Calculated properties

[DFT-r2SCAN] Ba3Ca2Mg3 [Immm]: net magnetic moment μ = 0.0 μB per atom